Calculated properties

PET-MAD-S 1.6 (machine-learned potential) gives tetragonal H4KNaPd (I-4m2, No. 119) a cell volume (14 atoms) of 225.9 Å³ and a volume per atom of 16.14 Å³.

mBEEF gives trigonal AuPdSb2 (P-3m1, No. 164) a volume of the conventional unit cell (4 atoms) of 85.89 Å³.

r²SCAN predicts that tetragonal AlInSe2 (P4/mmm, No. 123) has a unit-cell volume of 91.70 Å³ and a number of formula units Z of 1.

r²SCAN predicts that rhombohedral LiNaNb2O6 (R3, No. 146) has a unit cell volume (hexagonal axes) of 340.5 Å³ and a number of formula units Z of 3.

PBEsol gives rhombohedral Cr2O6ScV (R3, No. 146) (remark: not the ground state) a volume of the unit cell (hexagonal axes) of 303.4 Å³, a number of formula units Z of 3 and a volume per atom of 10.11 Å³.

rev-vdW-DF2 predicts that trigonal ordered W0.5Mo0.5Te2 (P-3m1, No. 164) has a unit cell volume of 304.9 Å³ and a number of atoms in the cell of 12.

r2SCAN+rVV10 gives trigonal Pb7Se2Ta (P3m1, No. 156) a cell volume (Z = 1) of 278.9 Å³.

MACE-MPA-0 (machine-learned potential) gives monoclinic Hg6SSe2Te3 (Pm, No. 6) a cell volume of 400.1 Å³, a number of formula units Z of 1 and a volume per atom of 33.34 Å³.

TM gives trigonal BaO6Ta2 (P-31m, No. 162) a volume of the unit cell of 140.2 Å³ and a number of atoms in the cell of 9.

revTPSS predicts that trigonal C3Ti2V (P-3m1, No. 164) has a unit cell volume of 57.85 Å³, a number of atoms in the cell of 6 and a volume per atom of 9.642 Å³.

PET-MAD-S 1.6 (machine-learned potential) gives B4PN3 (P-43m) a unit cell volume of 59.45 Å³ and a number of atoms in the cell of 8.

PBEsol gives hexagonal CeNiTl (P-62m, No. 189) a unit cell volume of 184.8 Å³ and a number of atoms in the cell of 9.

r2SCAN+rVV10 predicts that monoclinic As2In2Na (C2/m, No. 12) has a volume of the unit cell of 254.3 Å³, a number of formula units Z of 2 and a volume per atom of 25.43 Å³.

r²SCAN predicts that tetragonal FPRuSr (P4/nmm, No. 129) has a volume of the unit cell (Z = 2) of 139.8 Å³.

MACE-MPA-0 (machine-learned potential) predicts that trigonal Co6Ni5Rh (P3m1, No. 156) has a unit cell volume of 135.8 Å³, a number of atoms in the cell of 12 and a volume per atom of 11.31 Å³.

PBEsol predicts that tetragonal Fe3Mn3Sn2 (P4mm, No. 99) has a unit-cell volume of 106.5 Å³ and a number of formula units Z of 1.

r2SCAN+D3(BJ)+SOC gives orthorhombic Bi2O2S (Pnnm, No. 58) a conventional cell volume of 178.0 Å³ and a number of formula units Z of 2.

r²SCAN gives hexagonal CrH4Rb (P-62m, No. 189) a volume of the unit cell (18 atoms) of 242.8 Å³.

PET-OMat-S (machine-learned potential) gives tetragonal LaVO4 (I41/amd) a unit cell volume (24 atoms) of 374.6 Å³ and a volume per atom of 15.61 Å³.

HSE06 predicts that stannite-type CuInS4Zn2 has a unit-cell volume (Z = 2) of 331.8 Å³ and a volume per atom of 20.74 Å³.

r²SCAN gives cubic N3Nb3Sc (Pm-3m, No. 221) a volume of the unit cell of 84.21 Å³ and a number of atoms in the cell of 7.

r²SCAN predicts that wolframite-type MnMoO4 has a unit-cell volume of 134.0 Å³, a number of formula units Z of 2 and a volume per atom of 11.17 Å³.

PET-OMat-S (machine-learned potential) predicts that tetragonal HfO4Sn (I41/a, No. 88) has a cell volume V (24 atoms) of 278.2 Å³.

SCAN predicts that tetragonal Li2MgS4Si (I-42m, No. 121) has a volume of the conventional unit cell of 319.2 Å³, a number of atoms in the cell of 16 and a volume per atom of 19.95 Å³.